First-principles data

[r2SCAN] Au1 Rh1 Y2 (No. 123): stiffness coefficient c11 = 150 GPa, stiffness coefficient c12 = 83.3 GPa, stiffness coefficient c13 = 79.2 GPa, stiffness coefficient c33 = 149 GPa, stiffness coefficient c44 = 29.7 GPa, stiffness coefficient c66 = 34.0 GPa
[r2SCAN] Hf2 N4 Sc3 (No. 12): stiffness coefficient c11 = 343 GPa, stiffness coefficient c12 = 101 GPa, stiffness coefficient c13 = 116 GPa, stiffness coefficient c22 = 363 GPa, stiffness coefficient c23 = 85.5 GPa, stiffness coefficient c33 = 411 GPa